Ziman's formula (on r²SCAN's electron-phonon coupling, with PBEsol's spin-orbit correction) gives orthorhombic Ta6W5Ir (Immm) a r2SCAN phonon-limited temperature coefficient of resistivity α at 300 K with any correction for spin-orbit coupling of 0.363 % per K.
Ziman's formula (on r²SCAN's electron-phonon coupling, with PBEsol's spin-orbit correction) predicts that tetragonal TaNb2Ga2 (P4/mbm) (spin-orbit: if heavy) has a r2SCAN phonon-limited temperature coefficient of resistivity α at 300 K with any correction for spin-orbit coupling of 0.370 % per K.
Ziman's formula (on r²SCAN's electron-phonon coupling, with PBEsol's spin-orbit correction) gives orthorhombic PtSn4 (Ccce) a r2SCAN phonon-limited temperature coefficient of resistivity α at 300 K with any correction for spin-orbit coupling of 0.345 % per K.
Ziman's formula (on r²SCAN's electron-phonon coupling, with PBEsol's spin-orbit correction) gives orthorhombic HfTi2C (Cmmm) a r2SCAN phonon-limited temperature coefficient of resistivity α at 300 K with any correction for spin-orbit coupling of 0.407 % per K.